- Hf2CAs (P63/mmc): DFT (r2SCAN) energy above hull 20 meV/atom, cohesive energy 6.90 eV/atom, states at Fermi level 0.46 per eV per atom, unenhanced Sommerfeld coefficient 4.32 mJ/(mol K²), density 11.64 g/cm³, formation energy with spin-orbit coupling -1.102 eV/atom
- Ba3Pt7Sn2 (R-3m): DFT (r2SCAN) energy above hull 75 meV/atom, cohesive energy 5.11 eV/atom, states at Fermi level 0.36 per eV per atom, unenhanced Sommerfeld coefficient 10.2 mJ/(mol K²), density 12.76 g/cm³, formation energy with spin-orbit coupling -0.705 eV/atom
- Sr8GeBi5 (No. 82): r²SCAN+rVV10 energy above hull 80 meV/atom, cohesive energy 3.30 eV/atom, states at Fermi level 0.41 per eV per atom, unenhanced Sommerfeld coefficient 13.6 mJ/(mol K²), density 5.95 g/cm³, formation energy with spin-orbit coupling -0.988 eV/atom
- BaHfAu2Ga2 (No. 187): DFT (r2SCAN) energy above hull 0.0 meV/atom, cohesive energy 4.16 eV/atom, states at Fermi level 0.53 per eV per atom, unenhanced Sommerfeld coefficient 7.56 mJ/(mol K²), density 10.3 g/cm³, formation energy with spin-orbit coupling -0.697 eV/atom
- GaAlBN3 (No. 1): PET-MAD, harmonic, on a structure that the potential relaxed and DFT didn't ratio of the lowest phonon gap's upper edge to its lower (1 if there is no gap) by a learned potential 1.02, zero-point energy by a learned potential 109.7 meV per atom, vibrational entropy at 298 K by a learned potential 65.4 J/(mol K)
- Zr3Ag2In4 (No. 12): DFT (r2SCAN) energy above hull 63 meV/atom, cohesive energy 3.87 eV/atom, states at Fermi level 0.41 per eV per atom, unenhanced Sommerfeld coefficient 8.73 mJ/(mol K²), density 8.30 g/cm³
- Mg2Au6Sn (C2/m): DFT (r2SCAN) energy above hull 62 meV/atom, cohesive energy 3.34 eV/atom, states at Fermi level 0.25 per eV per atom, unenhanced Sommerfeld coefficient 5.31 mJ/(mol K²), density 13.76 g/cm³, formation energy with spin-orbit coupling -0.314 eV/atom
- BaRu2O6 (No. 162): DFT (r2SCAN) volume at 300 K 15.04 Å³/atom, density at 300 K 5.34 g/cm³, static bulk modulus 90 GPa, bulk modulus at 0 K 89 GPa, bulk modulus at 300 K 88 GPa, heat capacity at constant pressure at 300 K 172.8 J/(mol K)